DFT results

rhombohedral Nd4Ge3S12 [#161] by HSE (remark: 4f levels left out) -> computed band gap 2.95 eV [experiment: band gap 2.62 eV (trigonal)]
tetragonal ordered Mg0.5Cd0.25Zn0.25Te [#115] by PET-OMat-S+D3(BJ) (machine-learned potential) -> polycrystalline shear modulus in the Voigt-Reuss-Hill approximation 13.47 GPa, polycrystalline Young's modulus (Hill) 36.28 GPa, elastic stiffness c11 62.27 GPa, elastic stiffness c12 21.55 GPa, elastic stiffness c13 34.10 GPa, elastic stiffness c33 50.98 GPa
orthorhombic PtPdS2 [#47], negative charge carriers (e⁻) by HSE06 + SOC -> Seebeck coefficient S at T = 600 K and doping concentration 1e+18 cm⁻³ -551 uV/K, Seebeck coefficient S at T = 600 K and doping concentration 1e+19 cm⁻³ -356 uV/K, Seebeck coefficient S at T = 600 K and doping concentration 1e+20 cm⁻³ -186 uV/K, Seebeck coefficient S at T = 600 K and doping concentration 1e+21 cm⁻³ -68 uV/K
orthorhombic Mn6O7F5 [#38] by HSE -> largest sphere-integrated Mn moment magnitude 3.37 μ_B
hexagonal LaSH [#187] by PET-OMAD-S (machine-learned potential) -> elastic stiffness c44 20.80 GPa, ν_H 0.310, speed of sound (longitudinal, polycrystalline) 4.338 km s⁻¹, shear sound speed (polycrystalline) 2.275 km s⁻¹, Debye characteristic temperature from elastic data 290.3 K
tetragonal PtTiZr2 [#123] by r²SCAN -> plasma energy 3.11 eV, v_F,rms 3.02 ×10⁵ m/s, resistivity–mean free path product (ρλ) 16.8 ×10⁻¹⁶ Ω m², lowest free-carrier plasma energy 3.06 eV, highest plasma frequency ω_p in any direction 3.13 eV, product of resistivity and electron mean free path along the most favourable axis 16.3 ×10⁻¹⁶ Ω m²
SrBiS2F [P4/nmm], S on F's site by r2SCAN+rVV10 with HSE06 band edges (remark: By its imaginary polar vibration the perfect crystal would distort at 0 K, and these numbers are for the undistorted form) -> unpaired electron number in the q = +3 state 0.00, unpaired electron number in the q = +2 state 1, unpaired electron number in the q = +1 state 0.00, unpaired electron number in the q = -1 state 0.00
monoclinic Zn3Rh4Mg2 [#12] by r²SCAN -> nearest-neighbour spacing d(Zn–Zn) 2.44 Å, Rh–Zn nearest-neighbor distance 2.50 Å, Mg–Rh nearest-neighbor distance 2.60 Å
orthorhombic CdAg2GeTe2Se2 [#42], Va_Se, at the chemical potential limit most favorable to the defect by r2SCAN+rVV10 with HSE06 band edges (remark: further charges may be stable) -> formation energy E_f of the defect with charge 0 for a Fermi level at the top of the valence band 1.51 eV
orthorhombic Zn2AgMg8 [#71] by r²SCAN -> Im ε_inter at ħω = 0.5 eV 103, Im ε_inter at ħω = 0.75 eV 45, Im ε_inter at ħω = 1 eV 28, Im ε_inter at ħω = 1.25 eV 42, Im ε_inter at ħω = 1.5 eV 51, Im ε_inter at ħω = 2 eV 25
a-(In2O3)0.404(SnO2)0.426(Ga2O3)0.066(ZnO)0.103 by r2SCAN+rVV10 (remark: a learned potential made the glass) -> gravimetric density 6.587 g/cc, modulus of elasticity 103.808 GPa, mean cationic coordination number ⟨CN⟩ 5.522, avg. bond length 2.101 Å, formation energy -1.780 eV per atom
monoclinic Cu3RhY3 [#12] by r²SCAN -> Rh–Cu nearest-neighbor distance 2.52 Å, nearest-neighbour spacing d(Cu–Cu) 2.55 Å, Y–Rh nearest-neighbor distance 2.85 Å, Y–Cu nearest-neighbor distance 2.86 Å
Rh3Pt3Zn2 [Pmmm] by r²SCAN -> average Rh Bader charge -0.05 e, average Pt Bader charge -0.41 e, average Zn Bader charge 0.70 e
cubic AlH3 [#227] by r2SCAN + SOC -> valence-band spin splitting 0.00 meV, spin-splitting parameter α of the valence band 0.00 eV Å, spin-splitting energy ΔE (CB) 0.00 meV, conduction-band spin-splitting coefficient α 0.00 eV Å
hexagonal TlMgY [#189] by r2SCAN + SOC (remark: The undoped crystal's own electrons and holes change the coefficient by 10 μV/K or more up to 10²⁰ per cm³ at 300 K, up to 10²⁰ at 600 K and up to 10²¹ at 900 K, and the second set's often at heavier doping and lower temperature too. Those values, of which some even have their sign reversed, hang on the overlap, and on giving electrons and holes the same relaxation time. r2SCAN can close a real gap. HSE06 gives these bands no gap) -> intrinsic Seebeck coefficient along the a axis at room temperature -17 uV/K, intrinsic Seebeck coefficient along the a axis at 600 K -34 uV/K, intrinsic Seebeck coefficient along the a axis at 900 K -36 uV/K, thermoelectric power of the undoped crystal parallel to the c axis at room temperature -35 uV/K, thermoelectric power of the undoped crystal parallel to the c axis at 600 K -35 uV/K, thermoelectric power of the undoped crystal parallel to the c axis at 900 K -19 uV/K
hexagonal Hf4C2BiSb [#187] by r²SCAN -> plasma energy 5.10 eV, v_F,rms 6.71 ×10⁵ m/s, resistivity–mean free path product (ρλ) 13.3 ×10⁻¹⁶ Ω m², lowest free-carrier plasma energy 2.90 eV, highest plasma frequency ω_p in any direction 5.90 eV, product of resistivity and electron mean free path along the most favourable axis 9.86 ×10⁻¹⁶ Ω m²